Simulation summary

DFT (PBE) gives BIn2P2Sb in I4mm, tetragonal a cell volume of 306.3 Å³ and a number of formula units Z of 2.

DFT (PBEsol) predicts that AlCuRh2 in P4/mmm, tetragonal has a cell volume of 51.20 Å³ and a number of formula units Z of 1.

EAM (force field) predicts that CoFe in R-3m, rhombohedral has a cell volume (hexagonal axes, Z = 3) of 67.76 Å³ and a volume per atom of 11.29 Å³.

DFT-LDA predicts that Al3As2Ga3Sb4 in P3m1, trigonal has a cell volume (Z = 1) of 314.2 Å³ and a volume per atom of 26.19 Å³.

r2SCAN+rVV10 gives BaP2Se4Si3 in C2/c, monoclinic a cell volume of 986.0 Å³, a number of atoms in the cell of 40 and a volume per atom of 24.65 Å³.

DFT (r2SCAN) gives CuMgPtZn3 in Amm2, orthorhombic a cell volume of 184.7 Å³ and a number of atoms in the cell of 12.

PET-MAD-S 1.6 (machine-learned potential) gives Bi3Sb2S in P-3m1 a cell volume (Z = 1) of 177.9 Å³.

SevenNet-0 (machine-learned potential) predicts that AuCo7 in Fm-3m, cubic has a cell volume (Z = 4) of 383.7 Å³ and a volume per atom of 11.99 Å³.